DFT results

We ran HSE06+SOC on mobile electrons in CsHSO4 [#14] and found that its highest power factor normalised by the relaxation time at 600 K is 8.1 ×10¹⁰ W/(m K² s) and its highest power factor normalised by the relaxation time at 900 K is 15 ×10¹⁰ W/(m K² s).
We ran r²SCAN on AlAgBr4 [#112] and found that its Eg (r2SCAN, no SOC) is 3.58 eV.
When RuLaAsF [#129] is calculated with r²SCAN, the ΔEf is -2.13 eV atom⁻¹.
We ran r²SCAN on MnGe2Te4 [#166] and found that its ΔEf is -0.20 eV atom⁻¹.
We ran r²SCAN on NpNiLiS3 [#11] and found that its theoretical Eg^SOC is 0.00 eV.
We ran r2SCAN+rVV10 on amorphous Si66Zn34 oxide (remark: a learned potential made the glass) and found that its mass per unit volume is 2.99 g/cm^3.
We ran r²SCAN on Mg2AsO4F [#9] (remark: without LO-TO splitting) and found that its top zone-centre optical mode is 931 cm⁻¹.
When Ba3Li16Te11 [#166] is calculated with r2SCAN+rVV10, the average volume per atom is 27.1 Å3/atom.
We ran r²SCAN on Al4AuPd2Ni [#166] and found that its (ρλ)_max (worst transport axis) is 10.2 ×10⁻¹⁶ Ω m².
We ran r²SCAN on ZnHg2MgSe4 [#82] (temperature: 300) and found that its maximum directional lattice thermal conductivity at 300 K from the Boltzmann transport equation with r2SCAN is 0.80 W/m-K, its average lattice thermal conductivity κL at 300 K without isotope scattering (Boltzmann transport equation, r2SCAN) is 0.80 W/m-K, its 4-phonon to total scattering rate ratio for heat-carrying modes (phonon BTE, r2SCAN, 300 K) is 35.7 %, its Λ at κ_cum/κL = 0.5 (r2SCAN phonon BTE, 300 K) is 42.3 nm, its r2SCAN phonon thermal conductivity in the a direction at 300 K from Boltzmann transport theory is 0.78 W/m-K and its κph(300 K) parallel to b from the Peierls–Boltzmann equation at the r²SCAN level is 0.78 W/m-K.
When Ga4Rh2NiY [#166] is calculated with r²SCAN, the interband imaginary permittivity ε″ at 0.5 eV is 60, the interband imaginary permittivity ε″ at 0.75 eV is 59, the interband imaginary permittivity ε″ at 1 eV is 35, the interband imaginary permittivity ε″ at 1.25 eV is 26, the interband imaginary permittivity ε″ at 1.5 eV is 17 and the interband imaginary permittivity ε″ at 2 eV is 14.
When Au6Pd4Po4Te7 [#164] is calculated with r2SCAN+rVV10, the average volume per atom is 24.4 Å3/atom.
We ran r²SCAN on Nd5O10Te2Cl3 [#12] and found that its number of 3p electrons per chlorine atom in filled states is 5.6, its VBM-referenced center of mass of the occupied Cl 3p partial DOS is -1.60 eV, its number of 2p electrons per oxygen atom in filled states is 4.9 and its VBM-referenced center of mass of the occupied O 2p partial DOS is -1.97 eV.
We ran r²SCAN on Mn2S3 [R-3] and found that its Mn 3d partial density of states at the Fermi level per eV per Mn atom is 0.34 and its S 3p partial density of states at the Fermi level per eV per S atom is 0.23.
When C22H12Cl2N2O [#2] is calculated with r2SCAN+rVV10, the ΔEf is 0.00 eV atom⁻¹.
When MoC3OS2Cl7 [#7] is calculated with r2SCAN+U+rVV10 shifted to the HSE06 gap, the principal refractive index at 589 nm (axis inclined 39° to c) is 1.85, the refractive index at 589 nm for light polarized along b is 2.22 and the refractive index n at 21° from [100] (λ = 589 nm) is 2.33.